Compound & Space group & Method & Calculated density [g/cm³] & Cohesion energy [eV/atom] \\
\hline
NaLi2AlH6 & R3, no. 146 & DFT (r2SCAN) & 1.23 & 2.48 \\